DFT results

r2SCAN meta-GGA run on RhCaLi₂F₈ in Cmmm finished: dNN(Rh–F) = 1.88 angstrom, dNN(Li–F) = 1.90 angstrom, dNN(Ca–F) = 2.16 angstrom
r2SCAN+rVV10 with HSE06 band edges run on KAuSe in Cmcm, interstitial H, in the growth that favours it most finished: defect formation energy with EF halfway between the VBM and CBM = 1.89 eV
r2SCAN meta-GGA run on CdCu₂Nd₂ in Cmmm finished: neodymium 5d density of states at the Fermi energy per eV per neodymium atom = 1.34, copper 3d density of states at the Fermi energy per eV per copper atom = 0.065, cadmium 4d density of states at the Fermi energy per eV per cadmium atom = 0.013
r2SCAN+rVV10 run on Ir₂ZnTe₄ in Fd3̄m finished: V/N = 25.1 Å³ per atom